formula  space group  system  functional  remark  m_e* [m_0]
PbMgC2O6  R-3  -  LDA+U  doubtful  1.19
calcium tin lead telluride (Ca3SnPb2Te6)  C2/m  -  DFT-PBEsol  -  0.12
C32H22O2  P21/c  -  r2SCAN+D3(BJ)  -  1.52
SrYAgS3  Cmcm  -  DFT-r2SCAN  -  0.74
CaZnAsI  R-3m  -  r2SCAN+rVV10  -  0.16
magnesium zinc selenide (Mg3ZnSe4)  P4/mmm  -  DFT-r2SCAN  -  0.27
SiN2  Pa-3  -1.2% biaxial strain in the (001) plane  DFT-HSE06  -  0.63
C20H14O2  P-1  -  r2SCAN+rVV10  -  2.20
PbGa2S4  Fddd  -  DFT-r2SCAN  -  0.76
InAl5P2As4  P3m1  -  PBEsol+SOC  -  0.34
TiSiC2  P-4m2  -  DFT-r2SCAN  -  0.52
Sr2CN2Cl2  P-3m1  -  DFT-HSE06  -  0.75
molybdenum tungsten sulfide (MoWS6)  P4/n  -  DFT-r2SCAN  doubtful: it relaxed to a cell whose proportions differ from the given one's by over 8%  0.90
antifluorite rubidium telluride  Fm-3m  -  r2SCAN+rVV10  -  0.32
thallium magnesium bromide (Tl2Mg3Br8)  C2/m  -  r2SCAN+rVV10  -  1.40
lithium silver sulfide (LiAgS)  Cmme  -  DFT-r2SCAN  -  0.49
rhombohedral Lu6MoO12  R-3  -  MS-B86bl  doubtful  2.65
BaSr3Au2O4I2  Cm  -  DFT-PBEsol  doubtful  0.59
Rb3I2Br  Immm  -  r2SCAN+rVV10  -  0.36
Ga2STe2  C2/m  -  r2SCAN+D3(BJ)  -  0.30
CsOH (cesium hydroxide)  P21/m  -  r2SCAN+rVV10  -  0.39
gallium titanium fluoride (GaTiF6)  P-1  -  r2SCAN+U  -  9.70
ZnPt(CN)4 (zinc tetracyanoplatinate)  P42/mcm  -  DFT-r2SCAN  -  5.10
monoclinic potassium chlorate  -  -  DFT-r2SCAN  -  2.20